Simulation summary

We ran HSE06 hybrid DFT on a Sn substitutional on Si (Sn_Si) in non-crystalline O-La-Si (18.2 at.% La and 18.2 at.% Si, balance O) (remark: this method missed its lab check; a learned potential made the glass) and found that its standard deviation over sites of the vertical level above valence band (charge 0 to -1) is 0.19 eV, its standard deviation over sites of the vertical level above valence band (charge -1 to 0) is 0.36 eV, its standard deviation over sites of the vertical level above valence band (charge -1 to -2) is 0.30 eV and its standard deviation over sites of the vertical level above valence band (charge -2 to -1) is 0.59 eV. We ran r2SCAN+rVV10 on WSn2S5Se (space group Cm) and found that its volume is 23 Å³/atom.